Calculated properties

| formula | space group | case | method | (-/+) defect level above the top of the valence band [eV] | (-/+) defect level below the bottom of the conduction band [eV] |
|---|---|---|---|---|---|
| GeMgTe2 | R-3m | hydrogen interstitial (H_i) | hybrid DFT (HSE06) | 0.31 | 0.32 |